First-principles data

Compound; Theory; Remark; Result; lab value
interface of InxGa1−xSb (x = 0.1875) with Al0.75Ga0.25As0.25Sb0.75 grown on InAs(001); HSE06 with spin–orbit coupling; -; "conduction band discontinuity ΔE_c (positive if higher in Al0.75Ga0.25As0.25Sb0.75) 0.415 eV; valence band discontinuity ΔE_v (positive if higher in In0.1875Ga0.8125Sb) 0.504 eV; theoretical energy gap of In0.1875Ga0.8125Sb 0.439 eV; theoretical energy gap of Al0.75Ga0.25As0.25Sb0.75 1.36 eV"; -
interface of K0.5Na0.5Ta0.5Sb0.5O3 with PbZrO3 grown on NdScO3(001); a dielectric-dependent hybrid with spin–orbit coupling; this method failed a lab check: barrier for electrons; conduction band discontinuity ΔE_c (positive if higher in PbZrO3) -0.273 eV; -
interface of InxAl1−xP (x = 0.5625) with AlxGa1−xAs (x = 0.125) grown on GaAs(001); HSE06 with spin–orbit coupling; -; "conduction band discontinuity ΔE_c (positive if higher in Al0.125Ga0.875As) -0.143 eV; valence band discontinuity ΔE_v (positive if higher in In0.5625Al0.4375P) -0.621 eV; theoretical energy gap of In0.5625Al0.4375P 2.203 eV; theoretical energy gap of Al0.125Ga0.875As 1.439 eV"; -
interface of InxAl1−xN (x = 0.3125) with AlxGa1−xN (x = 0.375) grown on ZnO(0001); HSE06 with spin–orbit coupling; -; "conduction band discontinuity ΔE_c (positive if higher in Al0.375Ga0.625N) 0.519 eV; theoretical energy gap of Al0.375Ga0.625N 3.634 eV"; -
interface of KxNa1−xTaO3 (x = 0.5) with SrTiO3 grown on SrTiO3(001); a dielectric-dependent hybrid with spin–orbit coupling; this method failed a lab check: barrier for electrons; conduction band discontinuity ΔE_c (positive if higher in SrTiO3) -0.105 eV; -
β-Al0.25Ga1.75O3/β-Al0.75In0.5Ga0.75O3 on β-Ga2O3(010); a dielectric-dependent hybrid with spin–orbit coupling; -; "conduction band discontinuity ΔE_c (positive if higher in β-Al0.75In0.5Ga0.75O3) -0.264 eV; theoretical energy gap of β-Al0.25Ga1.75O3 5.24 eV; theoretical energy gap of β-Al0.75In0.5Ga0.75O3 4.96 eV"; -
interface of In0.125Ga0.875As0.125Sb0.875 with InxAl1−xAs (x = 0.125) grown on InP(001); HSE06 with spin–orbit coupling; -; "conduction band discontinuity ΔE_c (positive if higher in In0.125Al0.875As) -0.0253 eV; valence band discontinuity ΔE_v (positive if higher in In0.125Ga0.875As0.125Sb0.875) 1.19 eV; theoretical energy gap of In0.125Ga0.875As0.125Sb0.875 0.517 eV; theoretical energy gap of In0.125Al0.875As 1.68 eV"; -
interface of Ba0.5Ca0.5Zr0.75Ti0.25O3 with PbSnO3 grown on Ba0.5Ca0.5Zr0.75Ti0.25O3(001); a dielectric-dependent hybrid with spin–orbit coupling; this method failed a lab check: barrier for electrons; conduction band discontinuity ΔE_c (positive if higher in PbSnO3) -0.618 eV; -
In0.3125Al0.5625Ga0.125Sb/In0.4375Al0.5625As0.25Sb0.75 on Al0.8125Ga0.1875Sb(001); HSE06 with spin–orbit coupling; -; "conduction band discontinuity ΔE_c (positive if higher in In0.4375Al0.5625As0.25Sb0.75) -0.273 eV; valence band discontinuity ΔE_v (positive if higher in In0.3125Al0.5625Ga0.125Sb) 0.153 eV; theoretical energy gap of In0.3125Al0.5625Ga0.125Sb 1.186 eV; theoretical energy gap of In0.4375Al0.5625As0.25Sb0.75 1.066 eV"; -
interface of BiAlxSc1−xO3 (x = 0.25) with NaNbxSb1−xO3 (x = 0.5) grown on SrTiO3(001); a dielectric-dependent hybrid with spin–orbit coupling; this method failed a lab check: barrier for electrons; conduction band discontinuity ΔE_c (positive if higher in NaNb0.5Sb0.5O3) -0.073 eV; -
interface of GaAs1−xPx (x = 0.125) with In0.3125Al0.5625Ga0.125P grown on GaAs(001); HSE06 with spin–orbit coupling; -; "conduction band discontinuity ΔE_c (positive if higher in In0.3125Al0.5625Ga0.125P) -0.007 eV; valence band discontinuity ΔE_v (positive if higher in GaAs0.875P0.125) 0.689 eV; theoretical energy gap of GaAs0.875P0.125 1.401 eV; theoretical energy gap of In0.3125Al0.5625Ga0.125P 2.083 eV"; -
interface of β-Ga2O3 with β-(AlxGa1−x)2O3 (x = 0.375) grown on β-AlGaO3(001); a dielectric-dependent hybrid with spin–orbit coupling; -; "conduction band discontinuity ΔE_c (positive if higher in β-Al0.75Ga1.25O3) 0.709 eV; theoretical energy gap of β-Ga2O3 5.256 eV; theoretical energy gap of β-Al0.75Ga1.25O3 5.994 eV"; -
interface of InxAl1−xP (x = 0.3125) with In0.25Al0.75As0.75P0.25 grown on GaAs(001); HSE06 with spin–orbit coupling; -; "conduction band discontinuity ΔE_c (positive if higher in In0.25Al0.75As0.75P0.25) 0.201 eV; valence band discontinuity ΔE_v (positive if higher in In0.3125Al0.6875P) -0.380 eV; theoretical energy gap of In0.3125Al0.6875P 2.087 eV; theoretical energy gap of In0.25Al0.75As0.75P0.25 1.907 eV"; -
Hg0.125Zn0.875Se0.0625Te0.9375/Hg0.625Zn0.375S0.1875Te0.8125 on ZnTe(001); HSE06 with spin–orbit coupling; -; "conduction band discontinuity ΔE_c (positive if higher in Hg0.625Zn0.375S0.1875Te0.8125) -1.006 eV; valence band discontinuity ΔE_v (positive if higher in Hg0.125Zn0.875Se0.0625Te0.9375) -0.164 eV; theoretical energy gap of Hg0.125Zn0.875Se0.0625Te0.9375 1.538 eV; theoretical energy gap of Hg0.625Zn0.375S0.1875Te0.8125 0.368 eV"; -
interface of InxAl1−xP (x = 0.8125) with InP grown on In0.8125Al0.1875P(001); HSE06 with spin–orbit coupling; -; "conduction band discontinuity ΔE_c (positive if higher in InP) -0.257 eV; valence band discontinuity ΔE_v (positive if higher in In0.8125Al0.1875P) -0.160 eV; theoretical energy gap of In0.8125Al0.1875P 1.822 eV; theoretical energy gap of InP 1.405 eV"; -
interface of In0.3125Al0.6875As0.0625P0.9375 with In0.625Al0.3125Ga0.0625As0.1875P0.8125 grown on AlAs0.75P0.25(001); HSE06 with spin–orbit coupling; -; "conduction band discontinuity ΔE_c (positive if higher in In0.625Al0.3125Ga0.0625As0.1875P0.8125) 0.175 eV; valence band discontinuity ΔE_v (positive if higher in In0.3125Al0.6875As0.0625P0.9375) -0.354 eV; theoretical energy gap of In0.3125Al0.6875As0.0625P0.9375 2.14 eV; theoretical energy gap of In0.625Al0.3125Ga0.0625As0.1875P0.8125 1.96 eV"; -
β-Al0.5Ga1.5O3/β-Al1.5Ga0.5O3 on β-Al0.5Ga1.5O3(001); a dielectric-dependent hybrid with spin–orbit coupling; -; "conduction band discontinuity ΔE_c (positive if higher in β-Al1.5Ga0.5O3) 0.936 eV; theoretical energy gap of β-Al0.5Ga1.5O3 5.55 eV; theoretical energy gap of β-Al1.5Ga0.5O3 6.75 eV"; -
interface of KTaxNb1−xO3 (x = 0.5) with YxBi1−xScO3 (x = 0.5) grown on KTa0.5Nb0.5O3(001); a dielectric-dependent hybrid with spin–orbit coupling; this method failed a lab check: barrier for electrons; conduction band discontinuity ΔE_c (positive if higher in Y0.5Bi0.5ScO3) 1.717 eV; -
interface of Si1−xGex (x = 0.03125) with Si1−xGex (x = 0.34375) grown on Si(001); HSE06 with spin–orbit coupling; -; "conduction band discontinuity ΔE_c (positive if higher in Si0.65625Ge0.34375) 0.104 eV; valence band discontinuity ΔE_v (positive if higher in Si0.96875Ge0.03125) -0.325 eV; theoretical energy gap of Si0.96875Ge0.03125 1.097 eV; theoretical energy gap of Si0.65625Ge0.34375 0.875 eV"; -
interface of HgxMg1−xSe (x = 0.5) with In0.5625Al0.4375As0.5P0.1875Sb0.3125 grown on GaSb(110); HSE06 with spin–orbit coupling; this method failed a lab check: barrier for electrons; conduction band discontinuity ΔE_c (positive if higher in In0.5625Al0.4375As0.5P0.1875Sb0.3125) 0.436 eV; -
CdTe/Cd0.5Mg0.5Te on CdTe(110); HSE06 with spin–orbit coupling; -; "conduction band discontinuity ΔE_c (positive if higher in Cd0.5Mg0.5Te) 0.447 eV; valence band discontinuity ΔE_v (positive if higher in CdTe) 0.324 eV; theoretical energy gap of CdTe 1.266 eV; theoretical energy gap of Cd0.5Mg0.5Te 2.038 eV"; -
interface of MgS1−xSex (x = 0.6875) with AlAs1−xSbx (x = 0.4375) grown on InP(110); HSE06 with spin–orbit coupling; this method failed a lab check: barrier for electrons; conduction band discontinuity ΔE_c (positive if higher in AlAs0.5625Sb0.4375) 0.102 eV; -
interface of Si1−xGex (x = 0.46875) with Si1−xGex (x = 0.875) grown on Si0.0625Ge0.9375(001); HSE06 with spin–orbit coupling; -; "conduction band discontinuity ΔE_c (positive if higher in Si0.125Ge0.875) 0.375 eV; valence band discontinuity ΔE_v (positive if higher in Si0.53125Ge0.46875) -0.231 eV; theoretical energy gap of Si0.53125Ge0.46875 0.690 eV; theoretical energy gap of Si0.125Ge0.875 0.834 eV"; -
InAs/GaSb on In0.75Al0.25As(001); HSE06 with spin–orbit coupling; -; "conduction band discontinuity ΔE_c (positive if higher in GaSb) 1.02 eV; valence band discontinuity ΔE_v (positive if higher in InAs) -0.646 eV; theoretical energy gap of InAs 0.316 eV; theoretical energy gap of GaSb 0.687 eV"; the interface of GaSb with InAs: conduction band offset = 0.88 eV (in size), valence band offset = 0.51 eV (GaSb's edge is the higher, 300 K, from measured broken-gap overlap plus InAs gap)